| crystal | space group | system | theory | remark | result |
|---|---|---|---|---|---|
| Be2ZrF8 | I-4 | temperature: 300 | PBEsol | - | phonon thermal conductivity κph in the best heat-conducting direction at room temperature (Boltzmann transport, PBEsol functional) 6.82 W m⁻¹ K⁻¹; lowest directional lattice thermal conductivity at room temperature (PBEsol) 4.94 W m⁻¹ K⁻¹; lattice thermal conductivity anisotropy ratio (max/min) at room temperature in PBEsol 1.4; average lattice thermal conductivity of the isotopically pure crystal at room temperature (BTE, PBEsol) 6.21 W m⁻¹ K⁻¹; phonon ⟨Γ/ω⟩ at room temperature (PBEsol, BTE) 1.9 %; Λ50 (PBEsol phonon BTE, 300 K) 36.7 nm |
| HfTa2C3 | I4/mmm | - | r2SCAN | without LO-TO splitting | highest optical phonon frequency at Γ 646 cm-1 |
| germanium-doped GaAs with a dopant concentration of 10^17.85 cm⁻³, annealed at 350 °C after growth at 1000 °C, an anion share of 0 and a hydrogen partial pressure of 10^−3.5 bar | - | - | r2SCAN | - | base-10 logarithm of the hole concentration per cm³ 18.08; acceptor level measured from the valence-band edge 0.0323 eV; log10(compensating charge concentration [cm^-3]) 12.89; chemical-potential supersaturation -1.14 eV |
| LuTiO3I | C2/m | - | r2SCAN+rVV10 | - | εs 15.7 |
| rhombohedral BiAlO3 | - | - | r2SCAN, at 0 K, by one route | - | Ps 93.0 μC cm⁻² |
| Bi2ScO4I | P4/mmm | - | r2SCAN | - | Fröhlich electron–LO-phonon coupling constant α for the conduction band 1.14; binding energy of the large electron polaron 51.2 meV; Fröhlich polaron coupling constant αh of valence-band holes 2.42; Fröhlich polaron binding energy for holes 107.6 meV; average energy of the polar LO modes 45 meV; clamped-ion dielectric constant ε∞ for polaron modeling 6.28 |
| CsCl-type SiRu | Pm-3m | - | PBEsol | - | ω_max(Γ) of the simulation cell 325.1 cm-1; Poisson's ratio (Hill) 0.312; polycrystalline longitudinal sound velocity 7.080 km/s; isotropic aggregate VS 3.703 km/s; Debye temperature (elastic) 534.1 K |
| TiNbO4(OH) | Pnma | - | HSE06 | - | calculated bandgap energy 4.63 eV |